Computed values

With r2SCAN, we obtain for MgSn2Bi2 (Cmc2_1) a volume of the unit cell of 606.2 Å³ and a number of atoms in the cell of 20.
Calculations on LiCu3In2 (P-3m1) with PBE yield a unit cell volume of 225.9 Å³ and a number of formula units Z of 2.
With r2SCAN, we obtain for A15 Nb3Sn (Pm-3n) a cell volume (Z = 2) of 149.2 Å³.
Calculations on Ca3Ga2Te2O12 (I-42d) with r2SCAN yield a cell volume V of 1920 Å³, a number of formula units Z of 8 and a volume per atom of 12.63 Å³.
With r2SCAN, we obtain for Al17O21N3 (P1) a unit cell volume of 375.2 Å³ and a number of formula units Z of 1.
With PBEsol, we obtain for NaYS2 (R3m) a cell volume (hexagonal axes, Z = 3) of 271.2 Å³.
Calculations on KB3F9(BF4) (R3) with r2SCAN yield a conventional cell volume (hexagonal axes) of 744.7 Å³, a number of formula units Z of 3 and a volume per atom of 13.79 Å³.
With r²SCAN+rVV10, we obtain for ZnInHfN3 (P2_1) a cell volume V (24 atoms) of 335.8 Å³ and a volume per atom of 13.99 Å³.
With MACE-MPA-0 (machine-learned potential), we obtain for SiGe (Cm) a unit cell volume of 260.9 Å³ and a number of formula units Z of 6.
Calculations on Ge3C (C2/m) with PBEsol yield a unit cell volume of 264.2 Å³ and a number of atoms in the cell of 16.
With PBEsol, we obtain for In5Bi (R32) a unit-cell volume (hexagonal axes, Z = 3) of 480.9 Å³.
With LAK, we obtain for ordered Ta0.5Nb0.5C (P-6m2) a unit-cell volume (4 atoms) of 54.15 Å³.
With PBE+U, we obtain for Co3AlF12 (Im-3m) a cell volume V (32 atoms) of 436.2 Å³.
Calculations on YSc2AsTe3 (P2_1/m) with r²SCAN+rVV10 yield a cell volume (Z = 2) of 392.4 Å³ and a volume per atom of 28.03 Å³.
Calculations on Nd3Ni6Si2 (Im-3m) with r2SCAN yield a unit cell volume of 702.2 Å³, a number of atoms in the cell of 44 and a volume per atom of 15.96 Å³.
With optPBE-vdW, we obtain for ZrNbMo (P3m1) a volume of the unit cell of 56.11 Å³ and a number of atoms in the cell of 3.
With PBE+D3, we obtain for CdCl2-type cobalt(II) chloride (R-3m) (remark: D3 may have made this false) a unit cell volume (hexagonal axes, Z = 3) of 182.4 Å³.
Calculations on InRhO2(OH)2 (Pm) with r²SCAN+rVV10 yield a unit cell volume of 72.24 Å³ and a number of atoms in the cell of 8.
With AM05, we obtain for Ti2Ni3Cu3 (R32) a volume of the unit cell (hexagonal axes) of 286.8 Å³ and a number of atoms in the cell of 24.
Calculations on Zn4MoN4 (P21) with r2SCAN yield a unit cell volume (Z = 8) of 915.1 Å³.
With r²SCAN+rVV10, we obtain for NaAgPdSe2 (C2/m) a volume of the conventional unit cell (20 atoms) of 455.8 Å³ and a volume per atom of 22.79 Å³.
With PBEsol, we obtain for Re4Fe7RhSi4 (P-43m) a cell volume V of 191.4 Å³ and a number of formula units Z of 1.
With r2SCAN, we obtain for Pr3CoC4 (C2/m) a volume of the conventional unit cell (16 atoms) of 263.2 Å³.
With r2SCAN, we obtain for TaIrGe (P-43m) a conventional cell volume of 224.6 Å³, a number of atoms in the cell of 12 and a volume per atom of 18.72 Å³.